First-principles data

At the Stillinger-Weber (force field) level, ordered HgSe0.5Te0.5 in Pmm2 shows a cell volume per atom of 30.8 Å³/atom.

At the r2SCAN+rVV10 with HSE06 band edges level, Al on Mg's site in Mg3Se2S in Cc (site 4a at 0.0 0.24 0.51, in the growth that favours it most) (remark: further charges may be stable) shows an E_form (EF at midgap) of -0.46 eV.

According to r2SCAN+rVV10 and r2SCAN, Sn2SeS in Pmc21 has a maximum longitudinal piezoelectric stress coefficient of 0.68 C/m², a largest longitudinal piezoelectric charge coefficient of 16.0 pC/N, a maximum piezoelectric strain constant in shear of 22.9 pC/N, an abs(dh) of 4.5 pC/N, a longitudinal piezoelectric g constant maximised over direction of 55.4 mV m/N and a (k_t²)_max of 2.9 %.

At the r2SCAN+rVV10 with HSE06 band edges level, the In2Se3-oct/PtTe2 vdW heterojunction (remark: unreliable, as it has next to no gap; this method failed a lab check: barrier for holes) shows a valence-band offset (bottom layer minus the top layer) of 1.957 eV.

At the r2SCAN+rVV10 level, InSrBa2O in P4/mmm shows a ħω_p of 2.02 eV, an rms electron group velocity at EF of 3.71 ×10⁵ m/s, a ρλ of 46.6 ×10⁻¹⁶ Ω m², a ħω_p,min of 1.87 eV, a largest intraband plasma frequency of 2.30 eV and a product of resistivity and electron mean free path along the most favourable axis of 36.0 ×10⁻¹⁶ Ω m².

At the DFT-PBEsol level, Mn2VZrHf2Si4 in Cm (+2.4% strain applied along the [010] axis) (remark: doubtful: the average over energy may be far from the value at the Fermi level itself, and can even change the other way) shows an electronic density of states near the Fermi level (within about 0.2 eV) of 0.728 states/eV per atom.

According to HSE06 + SOC, hole transport in CdCu2GeSeS3 in Cm has a S (600 K, doping 1e+18 cm⁻³) of 669 μV K⁻¹, a S (600 K, doping 1e+19 cm⁻³) of 471 μV K⁻¹, a S (600 K, doping 1e+20 cm⁻³) of 280 μV K⁻¹ and a S (600 K, doping 1e+21 cm⁻³) of 121 μV K⁻¹.

According to the Boltzmann equation for a metal (r2SCAN, scaled by Ziman's formula, with PBEsol's spin-orbit correction), BiY2Te in P6_3/mmc (spin-orbit: if heavy) has a phonon-limited resistivity at 77 K from the Ziman formula (r2SCAN, including any spin-orbit correction) of 7.06 μΩ cm.

According to DFT (r2SCAN), Sn4As3P in Pm-3m has a minimum optical phonon frequency ω_min at the Γ point (imaginary modes negative) of 26.35 1/cm.

According to DFT-PBEsol, layered perovskite Ti2Ca3O7 (+1.5% biaxial strain in (001), no Poisson relaxation) has an E_strain of 5.737 meV per atom and an average of the two in-plane principal stresses (tension taken as positive) of 5.128 GPa.

According to DFT (r2SCAN), LaSc5Mg4 in P4/mmm has a ρλ along the worst axis of 57.9 ×10⁻¹⁶ Ω m².

At the DFT-PBEsol level, Ba2WGaO6 in Fm-3m shows a heat of formation of -2.51 eV/atom.